Formula, Space group, System, Functional, Remark, Energy relative to the FM-initialized state [meV per Mn atom]
Mn₂Pd₃Al, P4mm, NM calculation, WC, doubtful: it includes the strain energy of another functional's geometry, 618.8